Formula & Symmetry & Theory & Undoped a-axis Seebeck coefficient at 900 K [uV/K] & Intrinsic Seebeck coefficient along the c axis at 900 K [uV/K] \\
\hline
Cu$_{3}$NbSeS$_{3}$ & R3m & r²SCAN + SOC & 121 & 19 \\